When Co7Ti2 (Fmmm, #69) is calculated with r2SCAN, the d(log moment)/d(log volume) is 0.98 and the bulk modulus −V(∂P/∂V) is 179 GPa. We ran r2SCAN on PtRh6Fe5 (Cmmm, #65) and found that its DOS(E_F) (with SOC) is 0.48 per eV per atom and its cohesive energy with SOC is 5.16 eV/atom.